Calculated properties

compound; space group; theory; remark; bulk over shear modulus; longitudinal sound speed [km/s]; transverse sound speed [km/s]; mean sound speed [km/s]; Debye temperature [K]; minimum lattice thermal conductivity [W/(m K)]
Cu2MnGaS4; I-42m; r2SCAN; metallic, and in good metals electrons carry most of the heat; 3.20; 5.13; 2.41; 2.71; 304; 0.78
cobalt dioxide; C2/m; r²SCAN+U+rVV10; -; 1.79; 5.22; 2.96; 3.29; 456; 1.3